Q: What does Boltzmann equation in r²SCAN, with Nd's mass set to 247 give for NdBiTeO6 (space group P2_12_12_1, orthorhombic) (temperature: 300, mass of: Nd, mass: 247.0)?
A: The directionally averaged κL at 300 K from the r2SCAN phonon BTE with one element's mass altered is 1.90 W m⁻¹ K⁻¹, the largest principal value of the r2SCAN BTE lattice thermal conductivity tensor at 300 K with the mass of one element artificially altered is 1.97 W m⁻¹ K⁻¹, the smallest principal component of the lattice thermal conductivity tensor at 300 K from the Boltzmann transport equation with r²SCAN and a modified mass for one element is 1.83 W m⁻¹ K⁻¹, the ratio of maximum to minimum directional lattice thermal conductivity at 300 K from the Boltzmann transport equation with r2SCAN and an altered atomic mass for one element is 1.08, the orientationally averaged lattice thermal conductivity κl at 300 K with monoisotopic elements and mass substitution on one species (Peierls–Boltzmann equation, r2SCAN) is 1.91 W m⁻¹ K⁻¹ and the mean relative phonon linewidth at 300 K (BTE, r2SCAN, one element's mass changed) is 2.48 %.